[PBEsol, quasi-harmonic to first order, at constant pressure, with the electrons' part, if any] Mg2TiIr5B2 (space group P4/mbm): constant-pressure heat capacity at room temperature calculated with PBEsol = 221 J/(mol K)
[PBEsol, quasi-harmonic to first order, at constant pressure] ScHfIr8 (space group Amm2): constant-pressure heat capacity at room temperature calculated with PBEsol = 247 J/(mol K)
[PBEsol, quasi-harmonic to first order, at constant pressure, with the electrons' part, if any] ZnGa2GeN4 (space group I-4): constant-pressure heat capacity at room temperature calculated with PBEsol = 143.2 J/(mol K)